Simulation summary

DFT (r2SCAN) gives the (100) surface plane of rock salt manganese mononitride (space group Fm-3m, No. 225) (terminated by MnN over MnN) a moment within spheres of topmost atoms (Mn) of 3.49 μB.